{"formula": "NiSi(001) (Pnma) grown on Zr3N4(101) (Pnma)", "xc": "r²SCAN+rVV10", "shortest distance across the interface [Å]": 1.72, "interface dipole Δ [eV]": 1.34}
{"formula": "ZrN(100) (Fm-3m) grown on NbP(001) (I41md)", "xc": "r²SCAN+rVV10", "shortest distance across the interface [Å]": 2.17}
{"formula": "FePt(101) (P4/mmm) grown on Nb2O5(100) (C2/c)", "xc": "r²SCAN+rVV10", "shortest distance across the interface [Å]": 1.91, "interface dipole Δ [eV]": -0.324}
{"formula": "LaZn(110) (Pm-3m) grown on Nb3Te4(10-10) (P63/m), fit 2", "xc": "r²SCAN+rVV10", "shortest distance across the interface [Å]": 2.66}
{"formula": "Au(111) (Fm-3m) grown on Nd2O2Se(0001) (P-3m1)", "xc": "r²SCAN+rVV10", "shortest distance across the interface [Å]": 2.37, "interface dipole Δ [eV]": 1.26}
{"formula": "LaZn5(0001) (P6/mmm) grown on YGe3(010) (Cmcm)", "xc": "r²SCAN+rVV10", "shortest distance across the interface [Å]": 2.40}
{"formula": "P-4m2 InGaSb2(001) [zincblende (100)] on I-42d AgInTe2(001), fit 4", "xc": "r²SCAN+rVV10", "minimum film–substrate interatomic distance [Å]": 2.72}
{"formula": "W2B(001) (I4/mcm) grown on Al2O3(100) (C2/m)", "xc": "r²SCAN+rVV10", "shortest distance across the interface [Å]": 2.33, "interface dipole Δ [eV]": 1.93}
{"formula": "KI(110) (Fm-3m) grown on IrF3(10-14) (R-3c), fit 2", "xc": "r²SCAN+rVV10", "shortest distance across the interface [Å]": 2.43, "interface dipole Δ [eV]": -2.53}
{"formula": "Pd13Te3(100) (Fd-3m) grown on KO(010) (Cmce)", "xc": "r²SCAN+rVV10", "shortest distance across the interface [Å]": 2.13, "interface dipole Δ [eV]": 2.78}
{"formula": "Al(100) (Fm-3m) grown on InVO4(011) (Cmcm)", "xc": "r²SCAN+rVV10", "shortest distance across the interface [Å]": 1.77, "interface dipole Δ [eV]": -0.790}
{"formula": "Cmcm ZrSi2(021) on Pbca ZnSb(100)", "xc": "r²SCAN+rVV10", "shortest distance across the interface [Å]": 2.39, "interface dipole Δ [eV]": 0.18}